First-principles data

We ran HSE06 with spin–orbit coupling on holes in Sr2YAlS5 in Cmc21 and found that its thermoelectric power at 300 K and a carrier density of 1e+18 cm⁻³ is 508 μV/K, its thermoelectric power at 300 K and a carrier density of 1e+19 cm⁻³ is 313 μV/K, its thermoelectric power at 300 K and a carrier density of 1e+20 cm⁻³ is 138 μV/K and its thermoelectric power at 300 K and a carrier density of 1e+21 cm⁻³ is 48 μV/K.
We ran r2SCAN+rVV10 on KNaSnS2 in C2/m and found that its E_form is -1.0 eV per atom.
We ran r2SCAN on InBiTeSe in P3m1 (m/n superlattice, m = 3, n = 3) and found that its G_VRH is 21.54 GPa, its VRH-averaged elastic modulus E is 53.02 GPa, its Voigt-Reuss-Hill Poisson ratio ν_VRH is 0.231, its longitudinal acoustic velocity (polycrystalline average) is 2.949 km/s, its speed of sound (shear waves, polycrystal) is 1.744 km/s and its θD from elastic constants is 182.9 K.
We ran HSE06 on Cs2PdHg2Cl8 in C2/m (keeping the Tl2PdHg2Cl8 lattice) and found that its computed VBM–CBM gap is 3.3 eV.
We ran rMS-RPBEl on Au6InSn in Cmmm (remark: doubtful: it includes the strain energy of another functional's geometry) and found that its E − E(I4/mmm ordering) is 2.098 meV atom⁻¹.
When Ba2V3O9 in P21 (T = 300 K) is calculated with r2SCAN+U, the lattice thermal conductivity κL is 0.86 W/m-K, the κL (isotopically pure) is 0.86 W/m-K, the lattice thermal conductivity κL for 100 nm grains is 0.80 W/m-K, the phonon thermal diffusivity Dph is 0.41 mm²/s, the isochoric volumetric heat capacity is 2.09 MJ/(m³ K) and the anharmonic linewidth/frequency (heat-capacity-weighted, %) is 5.2.
We ran PBEsol on ordered Cd1.5Zn0.5Au in P4/mmm and found that its E_form is -0.1 eV per atom.
When the neutral Mn vacancy (V_Mn) in MnPtBe2 in Fm-3m (Mn-rich regime) is calculated with r2SCAN, the defect formation energy is 0.2 eV.
When Fe8Be8AlSi7 in I4mm is calculated with r2SCAN, the E_form is -0.2 eV per atom.
We ran r2SCAN+U+rVV10 on Mn3PtO8 in R-3m (T = 300 K) and found that its median group velocity vg of the heat carriers in the direction of maximum thermal conductivity is 3.4 km/s and its median lifetime of heat-carrying phonons along the direction of highest thermal conductivity is 30 ps.
When Ti5NbC5 in C2/m is calculated with r2SCAN, the elastic constant C46 is 3.7 GPa.
We ran HSE06 on AuAl3In2Se8 in P-4 and found that its D_calc is 5.113 g/cm^3, its mean nearest-neighbour distance is 2.427 angstrom, its lattice constant a is 5.656 angstrom, its c-axis length is 11.57 angstrom and its mean bond length between the Au site and its 4 nearest neighbours is 2.621 angstrom.
We ran r2SCAN with spin–orbit coupling on tin monotelluride in Pnma (remark: The undoped crystal's own electrons and holes change the coefficient by 10 μV/K or more up to 10¹⁸ per cm³ at 300 K, up to 10¹⁹ at 600 K and up to 10²⁰ at 900 K, and the second set's often at heavier doping and lower temperature too. Those values, of which some even have their sign reversed, hang on the gap, and on giving electrons and holes the same relaxation time. r2SCAN usually makes a gap too narrow. HSE06 gives these bands a gap of 0.37 eV) and found that its Seebeck coefficient S (undoped, DOS scattering, 900 K) is -68 μV/K.
When Mg2Si2AsP3 in C2 is calculated with HSE06, the computed smallest direct gap is 1.92 eV.
We ran HSE06 with spin–orbit coupling on the interface of MgZnO (Mg fraction 0.375) with CdZnO (Cd fraction 0.0625) on ZnO(0001) and found that its CBO (Cd0.0625Zn0.9375O − Mg0.375Zn0.625O) is -0.670 eV, its computed band gap of Mg0.375Zn0.625O is 3.341 eV and its computed band gap of Cd0.0625Zn0.9375O is 2.286 eV.
When ZrVAl in Imma is calculated with r2SCAN, the Zr local moment is 0.20 μ_B.
When Al3GaP2As2 in Amm2 (+1.6% strain applied along the [100] axis) is calculated with r2SCAN, the lattice constant a is 4.005 angstrom, the lattice parameter b is 7.879 angstrom, the c-axis length is 11.06 angstrom, the D_calc is 3.449 g/cm^3, the mean nearest-neighbour distance is 2.403 angstrom and the shortest P–neighbor distance in the first coordination shell is 2.385 angstrom.
We ran r2SCAN with spin–orbit coupling on holes in dolomite-type barium titanium borate in R-3 and found that its peak τ-scaled power factor σS²/τ at 300 K is 9.4 ×10¹⁰ W/(m K² s), its peak τ-scaled power factor σS²/τ at 600 K is 20 ×10¹⁰ W/(m K² s) and its peak τ-scaled power factor σS²/τ at 900 K is 30 ×10¹⁰ W/(m K² s).
When NbVO5 in Pmn21 is calculated with HSE06, the computed smallest direct gap is 3.58 eV.
When SrCa2Al2Ge2 in Immm is calculated with r2SCAN, the Sr-site Vzz is -4.54 ×10²¹ V/m², the Sr-site field-gradient asymmetry parameter is 0.21, the Sr NQCC (absolute value) is 33.5 MHz, the highest ν_NQR(Sr) is 5.56 MHz, the Ca-site Vzz is -0.65 ×10²¹ V/m² and the Ca-site field-gradient asymmetry parameter is 0.18.
We ran r2SCAN+rVV10 shifted to the HSE06 gap on Rb2NaNbSe4 in Fddd and found that its refractive index na at 589 nm is 2.31, its index of refraction along b at a wavelength of 589 nm is 2.32 and its refractive index nc at 589 nm is 2.28.
We ran r2SCAN+rVV10 on Ag3TaS4 in P-43m and found that its average partial charge on silver by Bader partitioning is 0.40 e, its average partial charge on tantalum by Bader partitioning is 1.95 e and its average partial charge on sulfur by Bader partitioning is -0.78 e.
When Mg5Pt6Al in Immm is calculated with PBEsol+SOC, the DOS near EF (about ±0.4 eV) is 0.235 states/eV per atom.
We ran r2SCAN on LaIrIn5 in P4/mmm and found that its interband part of Im ε(ω) at a photon energy of 0.5 eV is 44, its interband part of Im ε(ω) at a photon energy of 0.75 eV is 36, its interband part of Im ε(ω) at a photon energy of 1 eV is 29, its interband part of Im ε(ω) at a photon energy of 1.25 eV is 25, its interband part of Im ε(ω) at a photon energy of 1.5 eV is 22 and its interband part of Im ε(ω) at a photon energy of 2 eV is 21.
We ran r2SCAN on EuMgCdTl in F-43m and found that its volume per atom is 26 Å³ per atom.
We ran r2SCAN+rVV10 on the ordered AlSb0.25As0.75(100) surface in P-43m (a half layer of SbAs termination above 2 Al) and found that its vertical relaxation of surface antimony (negative towards the centre of the slab) is 0.17 angstrom and its vertical relaxation of surface arsenic (negative towards the centre of the slab) is -0.04 angstrom.
When Ta3SBr7 in Cm is calculated with r2SCAN+rVV10, the volume per atom is 25 Å³ per atom.
We ran r2SCAN+D3(BJ) on a 2D sheet of GaSF in Pnnm (1 ML) and found that its energy of cleavage is 0.4 J/m^2.
When C2H6Cl5TaTe in Cmc21 (+1.8% shear strain between [010] and [001]) is calculated with r2SCAN+D3(BJ), the computed VBM–CBM gap is 2.1 eV.
When Sc2SiS in R-3m is calculated with HSE06 with spin–orbit coupling, the intrinsic Seebeck coefficient along the a axis at 300 K is -2 μV/K, the intrinsic Seebeck coefficient along the a axis at 600 K is -4 μV/K, the intrinsic Seebeck coefficient along the a axis at 900 K is -6 μV/K, the intrinsic c-axis thermopower at 300 K is -11 μV/K, the intrinsic c-axis thermopower at 600 K is -22 μV/K and the intrinsic c-axis thermopower at 900 K is -34 μV/K.
When RbHgUCl6 in P-31c is calculated with HSE06, the computed smallest direct gap is 1.46 eV.
We ran r2SCAN on Rh3As2 in P-4m2 and found that its modulus of rigidity (G) is 60.8 GPa, its Young's modulus E is 165 GPa, its Poisson's ratio (μ) is 0.36, its D_calc is 9.86 g/cm^3, its bulk modulus B is 189 GPa and its universal elastic anisotropy index is 0.26.